DFT results

Formula  Symmetry  Functional  Result
Na2TiOS2  P2_1/c, No. 14  r²SCAN  electron density of states mass 12 m_e; effective density of conduction states at 300 K 1e+21 per cm³; distance to the next conduction band 0.00 eV; hole mass 3.8 m_e; hole density of states mass 4.0 m_e; effective density of valence states at 300 K 2e+20 per cm³
Cs2ZnPdCl6  I4/mmm  r²SCAN+rVV10  electron density of states mass 2.9 m_e; effective density of conduction states at 300 K 1.2e+20 per cm³; distance to the next conduction band 3.38 eV; hole mass 2.1 m_e; hole density of states mass 2.2 m_e; effective density of valence states at 300 K 8.5e+19 per cm³
RbBeAsO4  Pna21  r²SCAN  electron density of states mass 0.51 m_e; effective density of conduction states at 300 K 9.1e+18 per cm³; distance to the next conduction band 1.23 eV; hole mass 3.7 m_e; hole density of states mass 4.2 m_e; effective density of valence states at 300 K 2.2e+20 per cm³
C12H16ClN5O2S  P-1, No. 2  r²SCAN+rVV10  electron density of states mass 12 m_e; effective density of conduction states at 300 K 9.8e+20 per cm³; distance to the next conduction band 0.17 eV; hole density of states mass 15 m_e; effective density of valence states at 300 K 1.5e+21 per cm³; distance to the next valence band 0.20 eV